| Crystal | Space group | System | Theory | Remark | Result | observed |
|---|---|---|---|---|---|---|
| Zn$_{2}$CuSc | Cmcm, orthorhombic | - | r2SCAN | - | perceptual lightness L* 82; a* coordinate in CIELAB color space -1; b* (CIELAB color) 0.00; CIELAB chroma 1 | - |
| La$_{3}$BaS$_{4}$ | P6$_{3}$/mmc, hexagonal | - | r2SCAN+rVV10 | - | mean energy of the filled sulfur 3p states measured from the Fermi level -4.40 eV | - |
| ordered FrMnBr$_{0.5}$Cl$_{2.5}$ | Amm2, orthorhombic | +2.4% strain along [100], no Poisson relaxation | r2SCAN+rVV10 | not the ground state | largest on-site spin moment 4.557 μB; strain energy 2.792 meV/atom; uniaxial stress (tension positive) 1.230 GPa | - |
| amorphous Sb24Ge16Se60 | - | - | r2SCAN+D3 | a learned potential made the glass | formation energy per atom -0.185 eV/atom | - |
| MoPd9Au2 | P4/mmm | - | r2SCAN | - | Mo 4d partial density of states at the Fermi level per eV per Mo atom 1.81; Pd 4d partial density of states at the Fermi level per eV per Pd atom 0.86; Au 5d partial density of states at the Fermi level per eV per Au atom 0.32 | - |
| cubic holmium sesquioxide | - | evaluated at temperature T = 600 K | r2SCAN | - | percentage ratio of third-order to harmonic forces under classical thermal sampling 20; Γ$_{4ph}$ as a percentage of Γ$_{total}$ for heat-carrying phonons 5; 100 × κ$_{C}$/(κ$_{P}$ + κ$_{C}$) 14 | - |
| monolayer SnSe on Mo(111) | - | - | r2SCAN+rVV10 with HSE06 band edges | the sheet didn't stay whole; this method failed a lab check: a barrier's change between two contacts, against spectra | E$_{c}$ − E$_{F}$ at the interface 0.680 eV; E$_{F}$ − E$_{v}$ at the interface 0.865 eV | - |
| Rh$_{2}$MnO$_{4}$ | Fd$\bar{3}$m, cubic | - | r2SCAN+U | - | lattice vibrational free energy at 50 K 70 meV/atom; lattice vibrational free energy at 100 K 69 meV/atom; lattice vibrational free energy at 200 K 62 meV/atom; lattice vibrational free energy at 298 K 48 meV/atom; lattice vibrational free energy at 600 K -31 meV/atom; lattice vibrational free energy at 1000 K -190 meV/atom | - |
| CoNiLi$_{2}$O$_{4}$ | C2/c, monoclinic | - | r2SCAN+U | - | maximum local magnetic moment 0.98 μB; saturation magnetisation μ_0M_s 0.00 T; energy of the lowest non-ferromagnetic order relative to the ferromagnetic state -5 meV per magnetic atom | - |
| Au$_{4}$PdHf | C2/m, monoclinic | - | r2SCAN | - | bulk modulus B 170 GPa | - |
| Ag$_{2}$PtMg$_{8}$ | C2/m, monoclinic | - | r2SCAN | - | density of states at the Fermi energy 0.33 per eV per atom | - |
| Cu$_{2}$RhMg$_{3}$Y$_{3}$ | P$\bar{6}$2m, hexagonal | - | r2SCAN | - | hyperbolic spectral bandwidth Δ(ħω) 0.00 eV; average imaginary part of the interband relative permittivity (800–2500 nm) 42 | - |
| In$_{4}$RhLa$_{2}$Si$_{2}$ | I4/mmm, tetragonal | - | PBEsol | without LO-TO splitting | highest Γ-point phonon frequency 235 cm-1 | - |
| FePbTeO6 | P-31m | - | mBEEF | - | average DOS within approximately ±0.4 eV of the Fermi level 0.240 states/eV per atom; spin polarisation of the electronic states near the Fermi level -72.87 %; largest on-site spin moment 1.893 μB | - |
| IrBrCl$_{2}$ | Cm, monoclinic | - | r2SCAN+rVV10 | - | m$_{e}$* 1.80 mₑ | - |
| GaCdSbS | R3m, rhombohedral | (01$\bar{1}$5)-oriented surface | r2SCAN+rVV10 | may be polar | specific surface energy 0.77 J m-2 | - |
| Ag$_{4}$CaSb$_{2}$ | R$\bar{3}$m, rhombohedral | - | r2SCAN | - | density of states at the Fermi energy 0.13 per eV per atom | - |
| antiperovskite K$_{3}$OBr | - | - | r2SCAN and r2SCAN+rVV10 | - | ε$_{∞}$ 2.71; ionic dielectric constant ε$_{ion}$ 8.11; refractive index 1.65; birefringence Δn 0.000; below-bandgap Fresnel reflectance 0.060; electronic polarizability 11.9 Å³ per formula unit | - |
| CuPt-ordered Ga$_{0.5}$Al$_{0.5}$As | - | point defect $\mathrm{v_{Al}}^{×}$, μ_Al at the Al-rich limit | r2SCAN | - | unrelaxed E$_{form}$ 4.69 eV | - |
| GaZnAu$_{5}$ | Cmcm, orthorhombic | - | G0W0 from r2SCAN | - | excited-electron lifetime at 2 eV from one-shot GW 16.2 fs; G0W0 electron inelastic mean free path at 2 eV 12.4 nm; G0W0 electron inelastic mean free path at 5 eV 2.9 nm; G0W0 quasiparticle lifetime of holes 2 eV below the Fermi level 16.2 fs; G0W0 hole inelastic mean free path at 2 eV 9.7 nm | - |
| La$_{2}$NaSe$_{3}$ | P$\bar{3}$m1, trigonal | - | r2SCAN+rVV10 | - | density 5.32 g/cm3; E$_{hull}$ (compound itself excluded from the hull) 22 meV/atom; cohesive energy (E$_{coh}$) 5.04 eV/atom; Fermi-level density of states 0.30 per eV per atom | - |
| InCoHf | Cmcm, orthorhombic | - | r2SCAN | - | absolute value of eQV_zz/h at the cobalt nucleus 83.1 MHz; highest pure quadrupole resonance frequency of cobalt 17.7 MHz; electric field gradient V$_{zz}$ at In -14.9 ×10²¹ V/m²; EFG asymmetry parameter η at the In site 0.71; absolute value of eQV_zz/h at the indium nucleus 277 MHz; highest pure quadrupole resonance frequency of indium 44.3 MHz | - |
| Rh(001) on X1 oxyorthosilicate-structured La$_{2}$SiO$_{5}$(100) | - | - | r2SCAN+rVV10 | - | interface distance d$_{int}$ 2.28 angstrom | - |
| BeCd$_{4}$S$_{5}$ | I$\bar{4}$, tetragonal | - | r2SCAN | - | lattice vibrational free energy at 50 K 39 meV/atom; lattice vibrational free energy at 100 K 34 meV/atom; lattice vibrational free energy at 200 K 16 meV/atom; lattice vibrational free energy at 298 K -13 meV/atom; lattice vibrational free energy at 600 K -141 meV/atom; lattice vibrational free energy at 1000 K -370 meV/atom | - |
| CdCu$_{2}$GeSeS$_{3}$ | Cm, monoclinic | - | GW (G0W0 from r2SCAN) | - | quasiparticle residue at the top of the valence band 0.69; quasiparticle renormalization factor Z at the CBM 0.75 | - |
| Mg$_{2}$SeO$_{3}$F$_{2}$ | Pnma, orthorhombic | evaluated at temperature T = 600 K | r2SCAN | - | κ$_{L}$,a 3.0 W/mK; κ$_{lat}$ (b axis) 4.4 W/mK; lattice thermal conductivity κ$_{l}$ in the c direction 3.0 W/mK | - |
| Cu$_{2}$Cs$_{2}$SiTe$_{4}$ | Ibam, orthorhombic | - | HSE06 | - | E$_{f}$ -0.61 eV/atom | - |
| two-layer BiOI | - | - | r2SCAN+rVV10 | this method failed a lab check: normal stiffness | k$_{n}$ 35.3 GPa/nm | - |
| nickel subselenide | Cmcm, orthorhombic | - | r2SCAN | - | density 8.068 g/cm3; mean nearest-neighbor separation 2.400 angstrom; lattice constant a 3.428 angstrom; unit-cell parameter b 11.46 angstrom; lattice parameter c 6.999 angstrom; average Se-site bond length (first coordination sphere) 2.468 angstrom | Ni3Se2 (rhombohedral, R32): density 7.287 g/cm³ (X-ray density) |
| Al$_{6}$Ga$_{12}$Ge | R$\bar{3}$, rhombohedral | - | r2SCAN | - | n(Ge 4s) per atom summed over filled states 1.4; mean energy of the filled germanium 4s states measured from the Fermi level -8.09 eV; n(Ge 4p) per atom summed over filled states 2.5; mean energy of the filled germanium 4p states measured from the Fermi level -3.62 eV | - |
| SnCrKTe$_{3}$ | P2$_{1}$/m, monoclinic | - | r2SCAN+rVV10 | - | convex hull distance ΔE$_{hull}$ 29 meV/atom; cohesive energy (E$_{coh}$) 3.21 eV/atom; density 5.07 g/cm3; SOC-corrected formation energy -0.598 eV/atom | - |
| Zn$_{4}$Au$_{4}$La$_{3}$ | Immm, orthorhombic | (001)-oriented surface, outermost layer Au, subsurface 2 Zn | r2SCAN | - | specific surface energy 1.03 J m-2 | - |